First-principles data

According to HSEsol, LiRbS4Zn3 (R3m) has a magnetization M of 0.0 μ_B/atom.
According to r2SCAN+rVV10, RbF (Pm-3m) has a magnetization M of 0.0 μ_B/atom.
At the GGA-PBEsol level, Cu2GaSr (R-3m) shows a magnetization M of 0.0 μ_B/atom.
According to r2SCAN+rVV10, rhodium oxyhydroxide (Fdd2) has a magnetization M of 0.0 μ_B/atom.
At the GGA-PBEsol level, OsRhTi2 (Fm-3m) shows a magnetization M of 0.0 μ_B/atom.
According to HSE06+D3, AsHSi (Pnma) has a magnetization M of 0.0 μ_B/atom.
At the optB86b-vdW level, AgTiZr2 (P4/mmm) shows a magnetization M of 0.0 μ_B/atom.
At the HSE level, Cl3CsCu2 (Cmcm) shows a magnetization M of 0.0 μ_B/atom.
According to r²SCAN, Ca2Rh3Si5 (Ibam) has a magnetization M of 0.0 μ_B/atom.
At the r²SCAN level, CrH4Na (P-421m) shows a magnetization M of 0.0 μ_B/atom.
According to r2SCAN+rVV10, UTiPN (P4/nmm) (remark: the magnetic order is undecided) has a magnetization M of 0.3 μ_B/atom.
According to r²SCAN, AsLa2OsSi (P4/nmm) has a magnetization M of 0.0 μ_B/atom.
According to GGA-PBEsol, CCoMnTe (Pmn21) has a magnetization M of 0.6 μ_B/atom.
At the HSE level, hexagonal LiSrPO4 (P63) shows a magnetization M of 0.0 μ_B/atom.
According to r2SCANh, CaKNaSn (P4/nmm) has a magnetization M of 0.0 μ_B/atom.
At the r²SCAN level, CrSeCl (Pmmn) (remark: the magnetic order is undecided) shows a magnetization M of 1.0 μ_B/atom.